Mg2Au2Ga in Immm; PET-MAD-S 1.6 (machine-learned potential); conventional cell volume (10 atoms) 187.9 Å³; volume per atom 18.79 Å³
BeCd3Te2Se2 in Cmm2; HSE06; conventional cell volume 455.3 Å³; number of atoms in the cell 16
AuIn4 in Ccce; MACE-MPA-0 (machine-learned potential); conventional cell volume 513.4 Å³; number of formula units Z 4
WRu3C4 in R3m; r²SCAN+D3(BJ); conventional cell volume (hexagonal axes) 278.1 Å³; number of formula units Z 3
Ba3Hf2PbO9 in P-3m1; TM; conventional cell volume 223.3 Å³; number of atoms in the cell 15
Rb2Cr2O3F2 in Cm; PBE+U; conventional cell volume (36 atoms) 706.7 Å³
PdSe in R-3m; LDA; conventional cell volume (hexagonal axes, Z = 6) 219.5 Å³; volume per atom 18.29 Å³
HfWN2 in Ama2; GGA-PBE; conventional cell volume (32 atoms) 353.6 Å³
Ta2OsAu in P4/nmm; r²SCAN; conventional cell volume (8 atoms) 135.1 Å³
ordered Hf0.75Zr0.25TaNb in Cm; PET-OMat-S (machine-learned potential); conventional cell volume 468.8 Å³; number of atoms in the cell 24; volume per atom 19.53 Å³
Ba2InVO6 in Fm-3m; GGA-PBEsol; conventional cell volume 527.5 Å³; number of atoms in the cell 40; volume per atom 13.19 Å³
A15 Mo3Al in Pm-3n; GGA-PBEsol; conventional cell volume 118.8 Å³; number of formula units Z 2
CdMoN2 in P63mc; PET-OMAD-S (machine-learned potential); conventional cell volume 93.36 Å³; number of atoms in the cell 8
Ag3ScZrTe5 in C2/m; r²SCAN; conventional cell volume 1152 Å³; number of atoms in the cell 40
Cs2RbInF6 in Fm-3m; GGA-PBE; conventional cell volume 900.2 Å³; number of formula units Z 4; volume per atom 22.51 Å³
La2Ni2Rh in Immm; r²SCAN; conventional cell volume (Z = 2) 195.5 Å³